Calculated properties

Within r2SCAN, Ac₂Ir (Pnma, no. 62) is found to have a conventional cell volume of 460.2 Å³ and a number of atoms in the cell of 12.